First-principles data

Ag4C4N4Te3S (Pm) | Hartree-Fock (remark: doubtful) | extinction coefficient at 589 nm: 0.000